{"compound": "In2Te2Se", "space_group": "Cc, no. 9", "method": "DFT-HSE06", "conventional cell volume [Å³]": 710.0, "number of formula units Z": 4, "volume per atom [Å³]": 35.50}
{"compound": "CdSbP", "space_group": "C2, no. 5", "method": "B3LYP", "cell volume V [Å³]": 346.9, "number of atoms in the cell": 12}
{"compound": "ZnCdO2", "space_group": "P4/mmm", "method": "MACE-MPA-0 (machine-learned potential)", "unit cell volume [Å³]": 48.23, "number of formula units Z": 1}
{"compound": "Cu2GeS3", "space_group": "Fdd2, no. 43", "method": "DFT-PBEsol", "volume of the unit cell (96 atoms) [Å³]": 1739, "volume per atom [Å³]": 18.11}
{"compound": "Al3GaNPAs2", "space_group": "Cm", "method": "DFT-HSE06", "conventional cell volume [Å³]": 295.0, "number of formula units Z": 2}
{"compound": "BaYbFe6Pt2Sb24", "space_group": "R-3, no. 148", "method": "DFT-r2SCAN", "volume of the conventional unit cell (hexagonal axes) [Å³]": 2350, "number of atoms in the cell": 102}
{"compound": "HgCl2", "space_group": "Cmce, no. 64", "method": "DFT-PBEsol", "conventional cell volume (12 atoms) [Å³]": 349.3, "volume per atom [Å³]": 29.11}
{"compound": "Gd2Ti2O7", "space_group": "Fd-3m, no. 227", "method": "DFT-r2SCAN", "unit-cell volume [Å³]": 1054, "number of atoms in the cell": 88, "volume per atom [Å³]": 11.98}
{"compound": "Cd2GeSe4", "space_group": "Aem2, no. 39", "method": "MACE-MPA-0 (machine-learned potential)", "unit cell volume (Z = 4) [Å³]": 802.3, "volume per atom [Å³]": 28.66}
{"compound": "BiWSbO6", "space_group": "C2, no. 5", "method": "r²SCAN+rVV10", "volume of the unit cell (Z = 4) [Å³]": 489.2}
{"compound": "ScSeCl", "space_group": "Pmmn, no. 59", "method": "r²SCAN+D3(BJ)", "volume of the unit cell (6 atoms) [Å³]": 147.7}
{"compound": "NbCo3Al2", "space_group": "P4/mmm", "method": "DFT-r2SCAN", "conventional cell volume (6 atoms) [Å³]": 72.77}
{"compound": "TaMo6", "space_group": "R-3m, no. 166", "method": "HISS", "volume of the unit cell (hexagonal axes, 21 atoms) [Å³]": 329.1}
{"compound": "Mg2ScCu", "space_group": "I4/mmm, no. 139", "method": "DFT-PBEsol", "unit-cell volume (16 atoms) [Å³]": 306.5}
{"compound": "BaPb3Fe2Nb2O12", "space_group": "Aem2", "method": "r²SCAN+U", "unit cell volume [Å³]": 1058, "number of atoms in the cell": 80, "volume per atom [Å³]": 13.23}
{"compound": "In2Ga4PAs5", "space_group": "Pmm2", "method": "DFT-HSE06", "cell volume V (12 atoms) [Å³]": 290.6, "volume per atom [Å³]": 24.22}
{"compound": "Cu4Al", "space_group": "P213, no. 198", "method": "EAM (force field)", "unit-cell volume (Z = 4) [Å³]": 263.1}
{"compound": "NiPd", "space_group": "R-3m, no. 166", "method": "PET-OMat-S (machine-learned potential)", "unit cell volume (hexagonal axes) [Å³]": 158.8, "number of atoms in the cell": 12, "volume per atom [Å³]": 13.23}
{"compound": "Ru5Rh", "space_group": "P-6m2, no. 187", "method": "DFT-r2SCAN", "volume of the conventional unit cell [Å³]": 81.16, "number of formula units Z": 1}
{"compound": "SrCu2Ga", "space_group": "C2/m", "method": "vdW-DF2", "unit cell volume (Z = 2) [Å³]": 182.5}
{"compound": "MgCuP", "space_group": "Pnma, no. 62", "method": "DFT-r2SCAN", "cell volume V (12 atoms) [Å³]": 176.0, "volume per atom [Å³]": 14.67}
{"compound": "HgCr2S4", "space_group": "Fd-3m, no. 227", "method": "MS2", "unit-cell volume [Å³]": 1089, "number of atoms in the cell": 56}
{"compound": "YZrAs2", "space_group": "R-3m", "method": "DFT-PBEsol", "unit cell volume (hexagonal axes) [Å³]": 257.7, "number of formula units Z": 3}
{"compound": "Rb2CsRuF6", "space_group": "Fm-3m, no. 225", "method": "DFT-PBEsol", "cell volume [Å³]": 827.4, "number of formula units Z": 4}
{"compound": "SnSi4C5", "space_group": "R3m, no. 160", "method": "DFT-PBE", "unit-cell volume (hexagonal axes) [Å³]": 348.1, "number of formula units Z": 3}
{"compound": "YIr2B2", "space_group": "Fddd, no. 70", "method": "SevenNet-0 (machine-learned potential)", "unit cell volume [Å³]": 592.5, "number of atoms in the cell": 40}
{"compound": "Mg2Cd2SSe3", "space_group": "P3m1", "method": "DFT-r2SCAN", "conventional cell volume (8 atoms) [Å³]": 213.3}
{"compound": "CuAu2TiSe4", "space_group": "P2/m", "method": "r²SCAN+rVV10", "unit cell volume [Å³]": 705.0, "number of formula units Z": 4}
{"compound": "BaAlH5", "space_group": "Pna21, no. 33", "method": "DFT-r2SCAN", "unit cell volume (Z = 4) [Å³]": 328.2, "volume per atom [Å³]": 11.72}
{"compound": "RbCaSbS4", "space_group": "P21/m, no. 11", "method": "r²SCAN+rVV10", "volume of the conventional unit cell [Å³]": 398.3, "number of atoms in the cell": 14, "volume per atom [Å³]": 28.45}
{"compound": "CdSiP2", "space_group": "I-42d", "method": "LAK", "cell volume V [Å³]": 351.2, "number of atoms in the cell": 16, "volume per atom [Å³]": 21.95}
{"compound": "Hf2NbSnS8", "space_group": "P2/m, no. 10", "method": "rVV10", "unit-cell volume [Å³]": 268.6, "number of formula units Z": 1}